LaOPZn [R3̄m, No. 166], temperature: 300; Boltzmann equation in PET-MAD (on a structure that the potential relaxed and DFT didn't); free path beyond which half of the heat is carried at 300 K by the Boltzmann equation in a learned potential 57.7 nm
marcasite-type RuSb₂ [Pnnm, No. 58], temperature: 300; Boltzmann equation in PET-OMAD (on a structure that the potential relaxed and DFT didn't); free path beyond which half of the heat is carried at 300 K by the Boltzmann equation in a learned potential 52.9 nm
MgCl2 [Pnnm], temperature: 300; Boltzmann equation in PET-OMAD (on a structure that the potential relaxed and DFT didn't); free path beyond which half of the heat is carried at 300 K by the Boltzmann equation in a learned potential 6.5 nm
AlO₃Sc [R3̄, No. 148], temperature: 300; Boltzmann equation in PET-MAD (on a structure that the potential relaxed and DFT didn't); free path beyond which half of the heat is carried at 300 K by the Boltzmann equation in a learned potential 37.4 nm